Computed values

- interface between α-FeSi$_2$ and Si(110), with segregated B: r2SCAN interface energy E$_{int}$ 1.41 J/m²
- interface between RhBi$_2$ and BAs(001): r2SCAN interface energy E$_{int}$ 0.42 J/m²
- HfSi2 on Si(110), with segregated Au: r2SCAN interface energy E$_{int}$ 1.09 J/m²
- interface between Au$_3$Zn and β-Ga$_2$O$_3$(100): r2SCAN interface energy E$_{int}$ 1.32 J/m²
- interface between Re and AlAs(001): r2SCAN interface energy E$_{int}$ 1.71 J/m²
- interface between MgAg and ZnO(000$\bar{1}$): r2SCAN interface energy E$_{int}$ -1.55 J/m²
- interface between YPb$_2$ and AlN(0001): r2SCAN interface energy E$_{int}$ 1.32 J/m²
- interface between ZrRu and AlP(110): r2SCAN interface energy E$_{int}$ 0.80 J/m²
- interface between LaZn$_5$ and Ge(111): r2SCAN interface energy E$_{int}$ 0.36 J/m²
- interface between Cr and Ga$_2$AsP(001): r2SCAN interface energy E$_{int}$ 1.51 J/m²
- TaNi3 on diamond(001): r2SCAN interface energy E$_{int}$ 3.51 J/m²
- interface between PtSn and α-Ga$_2$O$_3$(0001): r2SCAN interface energy E$_{int}$ 1.27 J/m²